Computed values

1. Hg2SO4 in P2/c, electron carriers: HSE06 + spin-orbit coupling maximum PF/τ at 300 K 3.1 ×10¹⁰ W/(m K² s), maximum PF/τ at 600 K 8.4 ×10¹⁰ W/(m K² s), maximum PF/τ at 900 K 15 ×10¹⁰ W/(m K² s)
2. zinc palladium platinum oxide (ZnPd2PtO6) in Cmmm, holes in the valence band: r²SCAN + spin-orbit coupling (remark: The undoped crystal's own electrons and holes change the coefficient by 10 μV/K or more up to 10²⁰ per cm³ at 300 K, up to 10²¹ at 600 K and up to 10²¹ at 900 K, and the second set's often at heavier doping and lower temperature too. Those values hang on the overlap, and on giving electrons and holes the same relaxation time. r2SCAN can close a real gap) maximum PF/τ at 300 K 26 ×10¹⁰ W/(m K² s), maximum PF/τ at 600 K 36 ×10¹⁰ W/(m K² s), maximum PF/τ at 900 K 36 ×10¹⁰ W/(m K² s)